Within LC-ωPBE, K2O4RbRe (#82) ((001) plane strained biaxially by -1.6%) is found to have a min. optical phonon freq. at Γ (imag. as negative) of 69.43 cm⁻¹.